DFT results

According to r²SCAN+rVV10, K3SbSe4 in I-43m has a binding energy of the lowest excitonic state corrected for screening by lattice polarisation of 0.2038 eV, a radius of the lowest excitonic state with phonon screening of 5.9 Å, an upper phonon energy cutoff capturing nine-tenths of the lattice contribution to screening of 31 meV, a phonon-screening-induced relative reduction in Eb of the lowest exciton of 26 % and an Eb(direct exciton)/ħω(highest polar phonons) of 6.49.